Within PBEsol, manganese (Mn) in P4132, cubic is found to have a unit cell volume (20 atoms) of 209.8 Å³.
Within r2SCAN+rVV10, barium aluminate (BaAl2O4) in P6322, hexagonal is found to have a volume of the conventional unit cell (14 atoms) of 206.4 Å³.
Sr6Ge2V3O16 in I4/mmm, tetragonal was studied in r2SCAN, where its unit cell volume (Z = 2) equals 631.8 Å³ and its volume per atom equals 11.70 Å³.
B2 cesium iodide was studied in PBEsol, where its volume of the unit cell (Z = 1) equals 91.93 Å³.